Computed values

crystal & symmetry & system & theory & remark & result \\
\hline
Al4 Ba1 O8 Sr1 & Imm2 & - & r²SCAN & - & ⟨q$_{Bader}$⟩(Ba) 1.65 e; ⟨q$_{Bader}$⟩(Sr) 1.65 e; ⟨q$_{Bader}$⟩(Al) 2.56 e; ⟨q$_{Bader}$⟩(O) -1.69 e \\
Ni4 Pt1 Ti1 & P6/mmm & - & r²SCAN & - & N_3d(E$_F$) of Ti in states/(eV·Ti atom) 0.13; N_3d(E$_F$) of Ni in states/(eV·Ni atom) 0.74; N_5d(E$_F$) of Pt in states/(eV·Pt atom) 0.23 \\
B3 Co1 V1 & Cmcm & spin-orbit: if heavy & r2SCAN with the coupling to phonons & - & Sommerfeld coefficient γ (r2SCAN, SOC-corrected where applicable) 4.96 mJ/(mol K²) \\
1T-SnSeS & - & selenium self-interstitial & HSE06 & further charges may be stable & trap level E$_t$ − E$_v$ (+4/+3) 0.19 eV; trap depth E$_c$ − E$_t$ (+4/+3) 1.44 eV; trap level E$_t$ − E$_v$ (+3/+2) 0.57 eV; trap depth E$_c$ − E$_t$ (+3/+2) 1.05 eV; trap level E$_t$ − E$_v$ (+2/0) 0.71 eV; trap depth E$_c$ − E$_t$ (+2/0) 0.92 eV \\